Within DFT-r2SCAN, Ge1 Ir4 La2 Sb3 in P-4m2 is found to have an Im ε_inter at ħω = 3 eV of 11 and an Im ε_inter at ħω = 5 eV of 8.5.
Nb2PtAu in Cmmm was studied in DFT-r2SCAN, where its Im ε_inter at ħω = 3 eV equals 16 and its Im ε_inter at ħω = 5 eV equals 9.9.
Within DFT-r2SCAN, Co5Pt in P-62m is found to have an Im ε_inter at ħω = 0.5 eV of 48, an Im ε_inter at ħω = 0.75 eV of 31, an Im ε_inter at ħω = 1 eV of 27, an Im ε_inter at ħω = 1.25 eV of 34, an Im ε_inter at ħω = 1.5 eV of 49 and an Im ε_inter at ħω = 2 eV of 37.
Al1 Ga2 La8 in Immm was studied in DFT-r2SCAN, where its Im ε_inter at ħω = 3 eV equals 11 and its Im ε_inter at ħω = 5 eV equals 5.6.
Ba1 In6 Sr5 in Cmmm was studied in DFT-r2SCAN, where its Im ε_inter at ħω = 0.5 eV equals 52, its Im ε_inter at ħω = 0.75 eV equals 22, its Im ε_inter at ħω = 1 eV equals 16, its Im ε_inter at ħω = 1.25 eV equals 20, its Im ε_inter at ħω = 1.5 eV equals 17 and its Im ε_inter at ħω = 2 eV equals 11.
Within DFT-r2SCAN, Ga2 In1 Pd2 in P-3m1 is found to have an Im ε_inter at ħω = 3 eV of 14 and an Im ε_inter at ħω = 5 eV of 7.6.
Within DFT-r2SCAN, Ge2 O7 Th1 Yb1 in C2 is found to have an Im ε_inter at ħω = 3 eV of 0.29 and an Im ε_inter at ħω = 5 eV of 0.30.
Cu1 Hf1 Ni1 in I4mm was studied in DFT-r2SCAN, where its Im ε_inter at ħω = 3 eV equals 18 and its Im ε_inter at ħω = 5 eV equals 11.
La1 Mg5 Rh6 in Cmmm was studied in DFT-r2SCAN, where its Im ε_inter at ħω = 0.5 eV equals 48, its Im ε_inter at ħω = 0.75 eV equals 55, its Im ε_inter at ħω = 1 eV equals 44, its Im ε_inter at ħω = 1.25 eV equals 29, its Im ε_inter at ħω = 1.5 eV equals 23 and its Im ε_inter at ħω = 2 eV equals 18.
Within DFT-r2SCAN, Ag7Zn in Fm-3m is found to have an Im ε_inter at ħω = 3 eV of 3.1 and an Im ε_inter at ħω = 5 eV of 3.9.
Within DFT-r2SCAN, Hf1 Ru1 Ti1 in Imma is found to have an Im ε_inter at ħω = 3 eV of 22 and an Im ε_inter at ħω = 5 eV of 11.
Ag4 La3 Ni2 in C2/m was studied in DFT-r2SCAN, where its Im ε_inter at ħω = 0.5 eV equals 64, its Im ε_inter at ħω = 0.75 eV equals 47, its Im ε_inter at ħω = 1 eV equals 36, its Im ε_inter at ħω = 1.25 eV equals 26, its Im ε_inter at ħω = 1.5 eV equals 22 and its Im ε_inter at ħω = 2 eV equals 16.
Au1 In1 Zn1 in F-43m was studied in DFT-r2SCAN, where its Im ε_inter at ħω = 0.5 eV equals 24, its Im ε_inter at ħω = 0.75 eV equals 24, its Im ε_inter at ħω = 1 eV equals 24, its Im ε_inter at ħω = 1.25 eV equals 23, its Im ε_inter at ħω = 1.5 eV equals 15 and its Im ε_inter at ħω = 2 eV equals 7.8.
Within DFT-r2SCAN, Ti5Co in P63/mmc is found to have an Im ε_inter at ħω = 0.5 eV of 77, an Im ε_inter at ħω = 0.75 eV of 68, an Im ε_inter at ħω = 1 eV of 58, an Im ε_inter at ħω = 1.25 eV of 41, an Im ε_inter at ħω = 1.5 eV of 34 and an Im ε_inter at ħω = 2 eV of 20.
Within DFT-r2SCAN, Ga5 Ru1 Zr1 in P4/mmm is found to have an Im ε_inter at ħω = 0.5 eV of 59, an Im ε_inter at ħω = 0.75 eV of 30, an Im ε_inter at ħω = 1 eV of 19, an Im ε_inter at ħω = 1.25 eV of 18, an Im ε_inter at ħω = 1.5 eV of 16 and an Im ε_inter at ħω = 2 eV of 17.
Within DFT-r2SCAN, Bi1 Ca2 F2 in I4/mmm is found to have an Im ε_inter at ħω = 0.5 eV of 0.84, an Im ε_inter at ħω = 0.75 eV of 0.22, an Im ε_inter at ħω = 1 eV of 0.09, an Im ε_inter at ħω = 1.25 eV of 0.04, an Im ε_inter at ħω = 1.5 eV of 0.02 and an Im ε_inter at ħω = 2 eV of 0.01.
B2 Ba1 Rh2 in Fddd was studied in DFT-r2SCAN, where its Im ε_inter at ħω = 0.5 eV equals 29, its Im ε_inter at ħω = 0.75 eV equals 31, its Im ε_inter at ħω = 1 eV equals 22, its Im ε_inter at ħω = 1.25 eV equals 14, its Im ε_inter at ħω = 1.5 eV equals 12 and its Im ε_inter at ħω = 2 eV equals 18.
B4 Cr1 Nb1 in P6/mmm was studied in DFT-r2SCAN, where its Im ε_inter at ħω = 0.5 eV equals 53, its Im ε_inter at ħω = 0.75 eV equals 56, its Im ε_inter at ħω = 1 eV equals 56, its Im ε_inter at ħω = 1.25 eV equals 39, its Im ε_inter at ħω = 1.5 eV equals 32 and its Im ε_inter at ħω = 2 eV equals 21.
C1 Ge2 N1 Nb4 in P-3m1 was studied in DFT-r2SCAN, where its Im ε_inter at ħω = 0.5 eV equals 32, its Im ε_inter at ħω = 0.75 eV equals 34, its Im ε_inter at ħω = 1 eV equals 36, its Im ε_inter at ħω = 1.25 eV equals 37, its Im ε_inter at ħω = 1.5 eV equals 40 and its Im ε_inter at ħω = 2 eV equals 21.
Within DFT-r2SCAN, Ag1 Sc1 Zn4 in F-43m is found to have an Im ε_inter at ħω = 0.5 eV of 78, an Im ε_inter at ħω = 0.75 eV of 20, an Im ε_inter at ħω = 1 eV of 28, an Im ε_inter at ħω = 1.25 eV of 29, an Im ε_inter at ħω = 1.5 eV of 41 and an Im ε_inter at ħω = 2 eV of 17.
Within DFT-r2SCAN, Zr5Pb3As in P63/mcm is found to have an Im ε_inter at ħω = 0.5 eV of 31, an Im ε_inter at ħω = 0.75 eV of 32, an Im ε_inter at ħω = 1 eV of 30, an Im ε_inter at ħω = 1.25 eV of 22, an Im ε_inter at ħω = 1.5 eV of 23 and an Im ε_inter at ħω = 2 eV of 20.
Au5Zn5Al2 in R-3m was studied in DFT-r2SCAN, where its Im ε_inter at ħω = 0.5 eV equals 71, its Im ε_inter at ħω = 0.75 eV equals 56, its Im ε_inter at ħω = 1 eV equals 48, its Im ε_inter at ħω = 1.25 eV equals 38, its Im ε_inter at ħω = 1.5 eV equals 32 and its Im ε_inter at ħω = 2 eV equals 24.
Within DFT-r2SCAN, Ir5 La7 in C2/m is found to have an Im ε_inter at ħω = 0.5 eV of 54, an Im ε_inter at ħω = 0.75 eV of 36, an Im ε_inter at ħω = 1 eV of 26, an Im ε_inter at ħω = 1.25 eV of 20, an Im ε_inter at ħω = 1.5 eV of 14 and an Im ε_inter at ħω = 2 eV of 20.
Within DFT-r2SCAN, B3 Be1 Mo3 Ta1 in Amm2 is found to have an Im ε_inter at ħω = 0.5 eV of 62, an Im ε_inter at ħω = 0.75 eV of 43, an Im ε_inter at ħω = 1 eV of 30, an Im ε_inter at ħω = 1.25 eV of 26, an Im ε_inter at ħω = 1.5 eV of 22 and an Im ε_inter at ħω = 2 eV of 19.